DFT results

## CuScSnSe₃ [Pnma]
r²SCAN results
average Bader volume of Cu: 14.4 Å³
average Bader volume of Sc: 10.9 Å³
average Bader volume of Sn: 27.0 Å³
average Bader volume of Se: 30.1 Å³

## Ca₂CuRhN₂ [Pmmm]
r²SCAN results
average Bader volume of Ca: 12.8 Å³
average Bader volume of Cu: 17.7 Å³
average Bader volume of Rh: 23.5 Å³
average Bader volume of N: 14.0 Å³

## GdMg3 [Fm-3m]
r²SCAN results
average Bader volume of Gd: 28.6 Å³
average Bader volume of Mg: 23.3 Å³

## Pt₃Pb₂Se₂ [Cmcm]
r²SCAN results
average Bader volume of Pt: 21.9 Å³
average Bader volume of Pb: 23.7 Å³
average Bader volume of Se: 24.1 Å³

## Li₂BaMg(PO₄)₂ [P3̄]
r²SCAN results
average Bader volume of Li: 3.1 Å³
average Bader volume of Ba: 21.3 Å³
average Bader volume of Mg: 4.8 Å³
average Bader volume of P: 2.8 Å³
average Bader volume of O: 14.7 Å³

## VMn₁₁Ga₂Al₂ [R3̄m]
r²SCAN results
average Bader volume of V: 12.6 Å³
average Bader volume of Mn: 14.3 Å³
average Bader volume of Ga: 17.1 Å³
average Bader volume of Al: 13.7 Å³

## Mg₄FeRh₅ [P4/mmm]
r²SCAN results
average Bader volume of Mg: 5.1 Å³
average Bader volume of Fe: 10.6 Å³
average Bader volume of Rh: 22.7 Å³

## C12H16ClN3O2S [P-1]
r2SCAN+rVV10 results
average Bader volume of C: 8.6 Å³
average Bader volume of H: 5.5 Å³
average Bader volume of O: 17.5 Å³
average Bader volume of N: 13.6 Å³
average Bader volume of S: 25.6 Å³
average Bader volume of Cl: 31.0 Å³

## Hf₆FeRu₅ [Immm]
r²SCAN results
average Bader volume of Hf: 13.0 Å³
average Bader volume of Fe: 16.6 Å³
average Bader volume of Ru: 21.1 Å³

## ordered La₃SbTe₀.₅Se₁.₅ [C2/m]
r2SCAN+rVV10 results
average Bader volume of La: 24.1 Å³
average Bader volume of Sb: 42.8 Å³
average Bader volume of Te: 41.8 Å³
average Bader volume of Se: 34.1 Å³

## BaBi [C2/m]
r2SCAN+rVV10 results
average Bader volume of Ba: 31.1 Å³
average Bader volume of Bi: 52.0 Å³

## Rb₃MnSc₂Se₆ [C2/m]
r2SCAN+rVV10 results
average Bader volume of Rb: 26.9 Å³
average Bader volume of Mn: 11.9 Å³
average Bader volume of Sc: 11.0 Å³
average Bader volume of Se: 34.2 Å³

## MgPd₆Cu₂ [P3̄m1]
r²SCAN results
average Bader volume of Mg: 5.1 Å³
average Bader volume of Pd: 16.7 Å³
average Bader volume of Cu: 11.8 Å³

## C₄H₄O₂ [P1̄]
r2SCAN+rVV10 results
average Bader volume of C: 10.9 Å³
average Bader volume of H: 4.9 Å³
average Bader volume of O: 16.3 Å³

## MgZr₄C₃ [R3̄m]
r²SCAN results
average Bader volume of Mg: 16.8 Å³
average Bader volume of Zr: 15.1 Å³
average Bader volume of C: 14.8 Å³

## Ca2GaSn [P21/m]
r²SCAN results
average Bader volume of Ca: 16.1 Å³
average Bader volume of Ga: 36.5 Å³
average Bader volume of Sn: 44.4 Å³